Calculated properties

Calculations on AgCu₂F₆ (P2₁/c) with DFT-HSE06 yield a sizes of the largest moments within atomic spheres (Cu) of 0.81 μB and a sizes of the largest moments within atomic spheres (Ag) of 0.62 μB. With r2SCAN+rVV10, we obtain for C₁₀H₇N₃ (P1̄) an electron density of states mass of 13 m_e, an effective density of conduction states at 300 K of 1.1e+21 per cm³, a distance to the next conduction band of 0.00 eV, a hole mass of 2.3 m_e, a hole density of states mass of 5.1 m_e and an effective density of valence states at 300 K of 2.9e+20 per cm³. With DFT-r2SCAN, we obtain for Fe₃Ni (Pm3̄n) a density of 8.06 g/cm³, an energy above competing phases of 40 meV/atom, a cohesive energy of 4.68 eV/atom and a states at Fermi level of 0.70 per eV per atom. With r2SCAN+U, we obtain for MoP₂O₇ (C2) a mean spins with what they induce (Mo) of 2 μB. Calculations on Sc₃Pd₄Sn₄ (Immm) with DFT-r2SCAN yield a field gradient Vzz (Pd) of -3.21 ×10²¹ V/m², a field gradient's asymmetry (Pd) of 0.09, a quadrupole coupling size (Pd) of 51.3 MHz and a highest NQR line (Pd) of 15.4 MHz. Calculations on Cs₂Ti₅O₁₁ (C2/m) with DFT-r2SCAN yield an electron density of states mass of 5.2 m_e, an effective density of conduction states at 300 K of 3e+20 per cm³, a distance to the next conduction band of 0.13 eV, a hole mass of 27 m_e, a hole density of states mass of 14 m_e and an effective density of valence states at 300 K of 1.4e+21 per cm³. With r2SCAN+rVV10, we obtain for KI(100) grown on Sc₂O₃(100), coincidence cell 2 a work of separation of 0.850 J/m², a shortest distance across of 2.47 Å and an interface dipole of 0.872 eV. Calculations on TiV₃W₄ (Pmmm) with DFT-r2SCAN yield a mean interband ε2 from 800 to 2500 nm of 30. With DFT-r2SCAN, we obtain for Sc₃GaO₆ (Cmc2₁) (T/K = 600) a lattice thermal conductivity within one 100 nm grain (a) of 2.6 W/(m K), a lattice thermal conductivity within one 100 nm grain (b) of 2.0 W/(m K) and a lattice thermal conductivity within one 100 nm grain (c) of 2.8 W/(m K). Calculations on interstitial Al diffusion in zincblende CdTe (q = +1) with DFT-HSE06 (remark: In earlier runs, with structures that HSE06 relaxed itself, its barrier was 0.68 eV, so r2SCAN's may not suit this or the later methods; this method missed its lab check) yield a migration barrier (in all three dimensions) of 0.43 eV. With DFT-PBEsol, we obtain for Nb₃ZrSi₂Sn₂ (P6̄m2) an energy of formation of -0.36 eV/atom. With r2SCAN+rVV10, we obtain for Ca₂GeSe₄ (P2₁) an electron density of states mass of 0.69 m_e, an effective density of conduction states at 300 K of 1.4e+19 per cm³, a distance to the next conduction band of 0.28 eV, a hole mass of 1.4 m_e, a hole density of states mass of 2.8 m_e and an effective density of valence states at 300 K of 1.2e+20 per cm³. With DD-RSH-CAM, we obtain for In on Dy's site in Dy2O3 (Ia-3) (site 8a at 0 0 0) (remark: 4f levels left out) a transition level above valence band (0/-2) of 5.74 eV and a transition level below conduction band (0/-2) of 1.17 eV. Calculations on Cs2LaPuSe4 (P2/m) with r2SCAN+rVV10 yield an electron mass (along b) of 3.1 m_e and an electron mass (at 13° from [101]) of 39 m_e. Calculations on a PbSe(111)/CaMg₂As₂(0001) stack with r2SCAN+rVV10 with HSE06 band edges yield a valence offset (film less substrate) of -0.0883 eV and a conduction offset (film less substrate) of -1.62 eV. With DFT-PBEsol, we obtain for the (110) surface of Ca₂Nb₂O₇ (C2/m) (10.9 Å thick film) a surface energy of 0.74 J/m2. Calculations on Zr₂V₁₇ (R3̄m) with DFT-r2SCAN yield a site moments (Zr) of -0.05 μB. Calculations on C₁₂H₂₄Cl₂CuMn₂N₄O₈ (P1̄) with r2SCAN+rVV10 yield an electrons per atom (filled shells, Mn 3d) of 5.2, a band centre from the valence band top (filled shells, Mn 3d) of -2.15 eV, an electrons per atom (filled shells, C 2p) of 2.5, a band centre from the valence band top (filled shells, C 2p) of -6.70 eV, an electrons per atom (filled shells, O 2p) of 4.7 and a band centre from the valence band top (filled shells, O 2p) of -4.96 eV. With DFT (LDA), we obtain for YPdZn (Cmcm) (remark: doubtful: it includes the strain energy of another functional's geometry) an energy of formation of -0.72 eV/atom. With r2SCAN+rVV10, we obtain for C28H20Br2HgN8O2 (P-1) a quadrupole coupling size (Br) of 181 MHz and a highest NQR line (Br) of 97.6 MHz. With DFT-r2SCAN, we obtain for TlBSe₃ (Cc) an elastic constant (C44) of 5.4 GPa, an elastic constant (C55) of 13.7 GPa, an elastic constant (C66) of 9.5 GPa, an elastic constant (C15) of -5.8 GPa, an elastic constant (C25) of 0.6 GPa and an elastic constant (C35) of -16.5 GPa. With r2SCAN+rVV10, we obtain for Sc2GeAt2 (R-3m) an energy above hull of 0.0 meV/atom, a density of 6.52 g/cm³, a formation energy with spin-orbit coupling of -1.010 eV/atom and a states at Fermi level with spin-orbit coupling of 0.15 per eV per atom. With DFT-r2SCAN, we obtain for CaTi₄O₉ (P4/n) a calculated band gap of 3.03 eV. With DFT-r2SCAN, we obtain for La2GeS5 (P21/c) (at 600 K) a lattice thermal conductivity within one 100 nm grain (a) of 0.72 W/(m K), a lattice thermal conductivity within one 100 nm grain (b) of 0.86 W/(m K) and a lattice thermal conductivity within one 100 nm grain (c) of 0.76 W/(m K).